{"formula": "Mg2HfZr2", "sg": "I4/mmm", "xc": "DFT (r2SCAN)", "states at the Fermi level per eV per atom of its element (Hf 5d)": 0.41, "states at the Fermi level per eV per atom of its element (Zr 4d)": 1.03}
{"formula": "NiGa2Al6", "sg": "P-62m", "xc": "DFT (r2SCAN)", "unscreened plasma energy of free electrons [eV]": 6.63, "least unscreened plasma energy over polarisations [eV]": 5.32, "lowest plasmon [eV]": 15.97, "plasmonic quality −ε1/ε2 at 633 nm": 0.41, "sunlight absorbed by an opaque piece [%]": 27, "daylight through a 10 nm film [%]": 8}
{"formula": "RbCeMnO4", "sg": "Imma", "xc": "r2SCAN+U shifted to the HSE06 gap", "calculated onset above band gap [eV]": 0.36, "onset of direct absorption at 10 per μm [eV]": 3.72, "direct absorption at 589 nm [per μm]": 0.00, "efficiency of an ideal solar cell 0.5 μm thick by direct absorption [%]": 8.4}
{"formula": "monoclinic AgCuZrTe3", "sg": "C2/m, no. 12", "case": "(40-1)-oriented surface, terminated by Te over Cu and Te, from the bulk band edges", "xc": "hybrid DFT (HSE06)", "surface ionization energy [eV]": 5.06}